{"formula": "beta-Si3N4", "case": "Si-site C neighboring Si-site Ti", "xc": "hybrid DFT (HSE06)", "remark": "some electrons of C_Si–Ti_Si(-4) may be the host's own; C_Si–Ti_Si(-4) may not be converged; shallow levels aren't counted", "most negative thermodynamically stable charge state [e]": -4}